DFT results

Q: What does SOGGA give for PbHgSeTe (P2/m)?
A: The unit cell volume is 219.3 Å³ and the number of atoms in the cell is 8.

Q: What does GGA-PBE give for hexagonal LuHfS₂ (P6₃/mmc, No. 194)?
A: The unit cell volume is 294.4 Å³ and the number of formula units Z is 4.

Q: What does r2SCAN meta-GGA give for monoclinic Ba₂MgIn₃ (Cm, No. 8)?
A: The unit cell volume (12 atoms) is 396.9 Å³.

Q: What does GGA-PBE give for inverse Heusler Mn₂CoGe (F4̄3m, No. 216)?
A: The unit cell volume is 188.5 Å³, the number of atoms in the cell is 16 and the volume per atom is 11.78 Å³.

Q: What does r²SCAN+D3(BJ) give for Nowotny–Juza LiCdP?
A: The unit cell volume is 221.5 Å³, the number of atoms in the cell is 12 and the volume per atom is 18.46 Å³.

Task: estimate the PET-MAD-S 1.6 (machine-learned potential) result for monoclinic ZrSi₃Ge₄ (Cm, No. 8).
Answer: unit cell volume (Z = 2) 300.8 Å³

Q: What does r2SCAN meta-GGA give for KAsF4 (P21)?
A: The unit cell volume (Z = 2) is 200.2 Å³.

Task: estimate the HSE06 hybrid DFT result for tetragonal lithium aluminum iodide (I4̄, No. 82).
Answer: unit cell volume 523.4 Å³ and number of formula units Z 2

Q: What does GGA-PBEsol give for NaCl-type thallium monobromide?
A: The unit cell volume (8 atoms) is 282.2 Å³ and the volume per atom is 35.27 Å³.

Task: estimate the r2SCAN meta-GGA result for orthorhombic CaGaF₅ (P2₁2₁2₁, No. 19).
Answer: unit cell volume 354.5 Å³ and number of atoms in the cell 28

Task: estimate the GGA-PBEsol result for Sr2ZrFeO6 (Fm-3m).
Answer: unit cell volume 482.6 Å³, number of formula units Z 4 and volume per atom 12.06 Å³

Task: estimate the r2SCAN meta-GGA result for tetragonal AlV₂S₄ (I4₁/amd, No. 141).
Answer: unit cell volume (Z = 4) 507.9 Å³ and volume per atom 18.14 Å³

Q: What does r2SCAN meta-GGA give for ScHfCuGa (F-43m)?
A: The unit cell volume is 281.3 Å³ and the number of atoms in the cell is 16.

Q: What does GGA-PBEsol give for NbNiSi (F-43m)?
A: The unit cell volume (Z = 4) is 178.1 Å³ and the volume per atom is 14.84 Å³.

Task: estimate the r2SCAN meta-GGA result for hexagonal IrZn₂Ge (P6₃/mmc, No. 194).
Answer: unit cell volume (Z = 2) 123.3 Å³

Q: What does r²SCAN+rVV10 give for orthorhombic PrTh₃As₄ (Cmmm, No. 65)?
A: The unit cell volume (Z = 2) is 433.8 Å³ and the volume per atom is 27.11 Å³.

Task: estimate the r²SCAN+rVV10 result for spinel magnesium scandium selenide (Fd3̄m, No. 227).
Answer: unit cell volume 1380 Å³ and number of formula units Z 8

Task: estimate the r²SCAN+rVV10 result for monoclinic Cs₃AlP₂ (C2/m, No. 12).
Answer: unit cell volume (24 atoms) 911.0 Å³

Task: estimate the MACE-MPA-0 (machine-learned potential) result for orthorhombic Cu₄In₃Sn (Pmm2, No. 25).
Answer: unit cell volume (8 atoms) 146.6 Å³

Task: estimate the MACE-MPA-0 (machine-learned potential) result for YPdTlO4 (I4mm).
Answer: unit cell volume 187.3 Å³ and number of formula units Z 2

Task: estimate the GGA-PBEsol result for YSb2O6 (P-31m).
Answer: unit cell volume (Z = 1) 121.5 Å³ and volume per atom 13.50 Å³

Task: estimate the PET-MAD-S 1.6 (machine-learned potential) result for monoclinic Ra₂SrAl₂As₄ (C2/m, No. 12).
Answer: unit cell volume (Z = 2) 539.7 Å³

Q: What does HISS give for tetragonal CuAgCdGeTe₄ (I4̄, No. 82)?
A: The unit cell volume is 482.6 Å³ and the number of atoms in the cell is 16.

Q: What does SCAN give for cubic Sc₂MgTl (Fm3̄m, No. 225)?
A: The unit cell volume is 355.2 Å³, the number of atoms in the cell is 16 and the volume per atom is 22.20 Å³.

Task: estimate the r2SCAN meta-GGA result for orthorhombic ZrSi₃ (Cmcm, No. 63).
Answer: unit cell volume (Z = 4) 265.0 Å³

Q: What does GGA-PBE give for hexagonal BaBPF₁₀ (P6̄2m, No. 189)?
A: The unit cell volume is 605.6 Å³ and the number of atoms in the cell is 39.

Q: What does Stillinger-Weber (force field) give for sphalerite zinc telluride?
A: The unit cell volume (8 atoms) is 227.1 Å³.

Task: estimate the r2SCAN meta-GGA result for tetragonal Ba₂La₂Co₄O₁₁ (P4/mmm, No. 123).
Answer: unit cell volume (19 atoms) 239.0 Å³

Q: What does r²SCAN+rVV10 give for tetragonal Pb₃Sn₂S₃Se₂ (I4mm, No. 107)?
A: The unit cell volume (20 atoms) is 534.6 Å³ and the volume per atom is 26.73 Å³.

Task: estimate the r2SCAN meta-GGA result for Ti(PO4)F (C2/c).
Answer: unit cell volume (28 atoms) 335.2 Å³ and volume per atom 11.97 Å³

Task: estimate the GGA-PBEsol result for Mg2Zn3O5 (Imm2).
Answer: unit cell volume 236.4 Å³ and number of atoms in the cell 20

Task: estimate the HSE06 hybrid DFT result for monoclinic ZnHg₂Se₃ (Cm, No. 8).
Answer: unit cell volume 325.5 Å³ and number of formula units Z 2